Calculated properties

Mo$_5$W$_4$ (space group I4/mmm) by r2SCAN → total magnetic moment per formula unit 0.00 μB
Ag$_3$SbS$_3$ (silver thioantimonite) (space group P2$_1$/c) by r2SCAN → total magnetic moment 0.00 μB per formula unit
CrAsPO$_7$ (space group P2$_1$) by r2SCAN (remark: another spin order may be lower) → magnetic moment 1.99 μB per formula unit
ZrSc$_2$Y (space group R-3m) by PBEsol → magnetic moment 0.00 μB per formula unit
Pt$_2$Y$_2$Gd$_3$Ge (space group I-42m) by r2SCAN → total magnetic moment 0.00 μB per formula unit
RuSn$_2$TiBa$_4$O$_{12}$ (space group R-3m) by HSE06 (remark: another spin order may be lower) → total magnetic moment 2.0 μB/formula unit
Gd3Pd5 (space group Cmcm) by r2SCAN (remark: the magnetic order is undecided) → total spin moment 7.3 μB/formula unit
CoTc$_3$Ge$_4$ (space group R3) by r2SCAN → magnetic moment 0.00 μB per formula unit
Cr$_2$FeGe$_2$O$_8$ (space group P2$_1$/c) by PBE+U (remark: another spin order may be lower) → net magnetic moment 2.00 μB per formula unit
Ir4ScSm (space group F-43m, #216) by r2SCAN (remark: another spin order may be lower) → total spin moment 5.06 μB per formula unit
CoLi$_2$P$_4$O$_{12}$ (space group Pnma) by HSE06 (remark: the magnetic order is undecided) → magnetic moment per formula unit 0.00 μB
ZrCu$_3$O$_5$ (space group P-1) by r2SCAN+U → total magnetic moment 0.00 μB/formula unit
Ag8Hg3PdSn4Se16 (space group Cm) by r2SCAN+rVV10 → magnetic moment 0.00 μB per formula unit
Ir$_3$Sr$_2$O$_8$ (space group R-3m) by HSE06 → net moment per formula unit 0.00 μB
Co3Zn2 (space group P4/mmm) by optPBE-vdW (remark: doubtful; another spin order may be lower) → total magnetic moment per formula unit 3.87 Bohr magnetons
Pb$_2$KSbTe$_4$ (space group R3m) by r2SCAN+rVV10 → total spin moment 0.00 μB per formula unit
Mn$_2$Ge$_2$Se$_3$Te (space group Pm) by rev-vdW-DF2 (remark: another spin order may be lower) → magnetic moment 9.60 μB/formula unit
SnCa$_2$Sr$_2$Se$_5$ (space group C2) by r2SCAN → magnetic moment per formula unit 0.00 μB
MgI$_2$ (magnesium iodide) (space group P4$_2$/mnm) by HSE06 → net magnetic moment 0.00 μB/formula unit
CaNbOF5 (space group I4mm) by r2SCAN → total magnetic moment 0.00 μB per formula unit
Ti2VCl6 (space group C2/m) by r2SCAN+U+rVV10 → total magnetic moment 0.00 μB per formula unit
Fe$_3$Nb$_4$ (space group P6/mmm) by r2SCAN → net moment 5.38 μB/formula unit
B2 PdZr by PBE → magnetic moment per formula unit 0.00 μB
Pu$_3$K$_5$O$_{12}$ (space group P-62m) by r2SCAN → total spin moment per formula unit 5.0 μB